First-principles data

β-magnesium silver antimonide [#129] was studied in r2SCAN, where its unit-cell volume (Z = 2) equals 133.1 Å³ and its volume per atom equals 22.19 Å³.
Within r2SCAN, PtNiGa [#12] is found to have a cell volume V of 159.0 Å³ and a number of formula units Z of 4.
Within HSE06, AgBTeSe [I212121] is found to have a volume of the unit cell (16 atoms) of 343.7 Å³ and a volume per atom of 21.48 Å³.
Within r2SCAN, Cu4SnO5 [I4/m] is found to have a cell volume V (20 atoms) of 214.7 Å³.
Within r2SCAN, Li6Hg2S5 [#12] is found to have a unit cell volume of 554.8 Å³ and a number of formula units Z of 2.
Zr5GeTa2C2 [#139] was studied in PBEsol, where its unit-cell volume (20 atoms) equals 349.4 Å³ and its volume per atom equals 17.47 Å³.
Li4GeO4 [Cmcm] was studied in PBEsol, where its unit cell volume equals 344.8 Å³ and its number of formula units Z equals 4.
MnPt3Cu [#63] was studied in r2SCAN, where its unit cell volume equals 285.8 Å³ and its number of formula units Z equals 4.
Within LDA, CdI2-type silicon disulfide is found to have a unit cell volume (Z = 1) of 52.26 Å³.
Within r2SCAN+U, MnPa2O6 [#15] is found to have a cell volume of 455.0 Å³ and a number of atoms in the cell of 36.
LaIBr2 [Cmc21] was studied in rVV10, where its cell volume (16 atoms) equals 555.5 Å³ and its volume per atom equals 34.72 Å³.
Within GFN1-xTB (tight binding), NbRu3O8 [#65] is found to have a cell volume of 256.6 Å³ and a number of formula units Z of 2.
Within PBE, ScNi4Ge2 [#136] is found to have a unit-cell volume of 189.1 Å³ and a number of atoms in the cell of 14.
In4SnC2Se [#187] was studied in WC, where its unit cell volume (8 atoms) equals 153.6 Å³.
Within PET-OMat-S (machine-learned potential), beta-NaFeO2-type zinc germanium nitride is found to have a volume of the conventional unit cell (Z = 4) of 187.9 Å³.
Within LDA, MgGe2 [#166] is found to have a cell volume V (hexagonal axes, 9 atoms) of 180.5 Å³ and a volume per atom of 20.05 Å³.
FeIrPd2 [#225] was studied in PBEsol, where its conventional cell volume equals 226.1 Å³ and its number of atoms in the cell equals 16.
Within LDA, RuIr5 [Cmmm] is found to have a cell volume V (Z = 2) of 163.8 Å³ and a volume per atom of 13.65 Å³.
SrMgGe [#62] was studied in r2SCAN, where its volume of the unit cell (Z = 4) equals 308.4 Å³ and its volume per atom equals 25.70 Å³.
Within r2SCAN+rVV10, Rb3K2CuAs2 [#166] is found to have a unit cell volume (hexagonal axes, 24 atoms) of 764.2 Å³ and a volume per atom of 31.84 Å³.
VCrIr3Co3 [#187] was studied in mBEEF (remark: doubtful), where its cell volume (Z = 1) equals 98.78 Å³ and its volume per atom equals 12.35 Å³.
LiAlO2 (lithium aluminate) [#66] was studied in r2SCAN, where its volume of the unit cell (Z = 8) equals 249.9 Å³.
Within WC, Nb2Zn [I4/mmm] is found to have a unit cell volume (6 atoms) of 98.36 Å³.
SnSi3S8 [#81] was studied in r2SCAN, where its cell volume V equals 286.8 Å³ and its number of formula units Z equals 1.
Within PBEsol, HfCrCN [#156] is found to have a conventional cell volume of 39.85 Å³ and a number of formula units Z of 1.
Within r2SCAN, inverse perovskite Sr3GeO [#62] is found to have a unit-cell volume (Z = 4) of 515.8 Å³.
Within r2SCAN, wurtz-kesterite Li2ZnSnSe4 is found to have a volume of the unit cell (Z = 2) of 398.2 Å³.
Within PET-MAD-S 1.6+D3(BJ) (machine-learned potential), In4TeSe2S [#156] is found to have a unit cell volume (8 atoms) of 239.9 Å³.
bunsenite (nickel oxide) was studied in optB88-vdW, where its unit cell volume equals 73.20 Å³ and its number of formula units Z equals 4.
Within PBEsol, rock-salt lanthanum monotelluride [#225] is found to have a conventional cell volume (Z = 4) of 260.8 Å³.
WMoSi4 [#123] was studied in HSE06, where its unit cell volume (6 atoms) equals 79.79 Å³ and its volume per atom equals 13.30 Å³.
Within PBEsol, SnSi7 [#160] is found to have a unit cell volume (hexagonal axes) of 518.5 Å³, a number of formula units Z of 3 and a volume per atom of 21.60 Å³.